Calculated properties

With LDA+U+SOC, we obtain for a sheet of UO2Br (Cmcm) (2 layers) (remark: doubtful: differences from other cells or methods may come from unequal k-meshes, smearings or other settings) a net spin moment of 0.10 μB per atom.
Calculations on CuTeSeCl (P2_1/c, #14) with r2SCAN+rVV10 shifted to the HSE06 gap yield a refractive index for 589 nm light polarised parallel to the b-axis of 3.19, a refractive index (589 nm, 14° from c) of 3.26 and a refractive index for 589 nm light polarised at an angle of 14° to the a-axis of 3.90.
Calculations on AgCdCl3 (C2/m, #12) with r2SCAN + spin-orbit coupling yield a spin-orbit-induced spin splitting in the valence band of 0.00 meV, a k-linear spin-splitting coefficient of the valence band of 0.00 eV Å, a spin splitting of the conduction band of 0.00 meV and a spin-splitting parameter α of the conduction band of 0.00 eV Å.
Calculations on free holes in LiAlCl4 (P2_1/c, #14) with r2SCAN + spin-orbit coupling (remark: The holes are so heavy that they may hop rather than move in bands, which the calculation assumes) yield a S at carrier concentration 1e+18 cm⁻³ and T = 600 K of 834 μV K⁻¹, a S at carrier concentration 1e+19 cm⁻³ and T = 600 K of 635 μV K⁻¹, a S at carrier concentration 1e+20 cm⁻³ and T = 600 K of 437 μV K⁻¹ and a S at carrier concentration 1e+21 cm⁻³ and T = 600 K of 238 μV K⁻¹.
With r²SCAN, we obtain for DyZnPO (R-3m, #166) a bulk modulus of 111 GPa.
With r2SCAN + spin-orbit coupling, we obtain for free holes in Y6SeO12 (R-3, #148) a S at carrier concentration 1e+18 cm⁻³ and T = 600 K of 825 μV K⁻¹, a S at carrier concentration 1e+19 cm⁻³ and T = 600 K of 627 μV K⁻¹, a S at carrier concentration 1e+20 cm⁻³ and T = 600 K of 429 μV K⁻¹ and a S at carrier concentration 1e+21 cm⁻³ and T = 600 K of 231 μV K⁻¹.
With r²SCAN, we obtain for Nb7C2 (P-1, #2) (spin polarisation off) a formation energy of -0.37 eV per atom.
Calculations on Cu3(P2O7)2 (P2_1/c, #14) with r²SCAN yield a second-order elastic constant C11 of 79.2 GPa, a second-order elastic constant C12 of 20.3 GPa, a second-order elastic constant C13 of 23.0 GPa, a second-order elastic constant C22 of 48.4 GPa, a second-order elastic constant C23 of 14.6 GPa and a second-order elastic constant C33 of 132 GPa.
With rVV10, we obtain for the point defect Ga_{Sn} in SnSb2Te4 (R-3m, #166) (1 out of 4) a substitution energy E_sub of 0.23 eV.
Calculations on C2H8B2F6LiNO (Cmcm, #63) with r2SCAN+rVV10 yield an electron DOS effective mass of 1.1 m_e, an effective density of states in the conduction band at 300 K of 2.9e+19 cm⁻³, an energy separation between the two lowest conduction bands of 0.62 eV, a hole effective mass m_h* of 4.9 m_e, a hole DOS effective mass of 6.8 m_e and an effective valence band density of states (300 K) of 4.4e+20 cm⁻³.
With rev-vdW-DF2, we obtain for Hf2SnS4Se2 (P3m1, #156) (pressurized to 2 GPa) an average electron effective mass of 0.45 m_e.
Calculations on the point defect Mg_{Cu} in Cu2ZrTe3 (C2/m, #12) (most favourable growth environment for this defect, position 4i, (x, y, z) = (0.05, 0, 0.15)) with r2SCAN+rVV10 with HSE06 band edges yield a defect formation energy ΔH_D,q (q = +1, E_F = E_V) of 0.88 eV and a defect formation energy ΔH_D,q (q = 0, E_F = E_V) of 1.12 eV.
With r²SCAN, we obtain for Rh2S3 (R-3c) (at 300 K) an a-axis lattice thermal conductivity of a single 100 nm grain of 12 W/m-K, a single-grain lattice thermal conductivity κ_l (b axis, 100 nm grain) of 12 W/m-K and an intragranular κ_lat along the c axis (grain size 100 nm) of 12 W/m-K.
With r²SCAN, we obtain for a TiCr2/InGaP2 (110) Schottky junction a γ_int of 0.12 J m-2.
With r²SCAN, we obtain for AuZnIn (F-43m, #216) an absorptive part of the interband relative permittivity at 0.5 eV of 24, an absorptive part of the interband relative permittivity at 0.75 eV of 24, an absorptive part of the interband relative permittivity at 1 eV of 24, an absorptive part of the interband relative permittivity at 1.25 eV of 23, an absorptive part of the interband relative permittivity at 1.5 eV of 15 and an absorptive part of the interband relative permittivity at 2 eV of 7.8.
Calculations on ZnScGaSe3Te (P1, #1) with r²SCAN yield a frequency of the lowest Γ-point optical mode (negative values denote imaginary frequencies) of 58.04 cm^-1, a mean high-frequency relative permittivity of 6.557 and an orientationally averaged refractive index in the long-wavelength limit of 2.561.